Calculated properties

| Crystal | Theory | OH adsorption energy (RPBE) [eV] | RPBE-calculated chlorine adsorption energy ΔE_Cl* [eV] | Energy of adsorption of Cl minus that of OH using the Hammer–Hansen–Nørskov revised PBE (RPBE) functional [eV] |
|---|---|---|---|---|
| Heusler AgAuZn2 (1 1 0) | RPBE | -0.08 | -0.71 | -0.633 |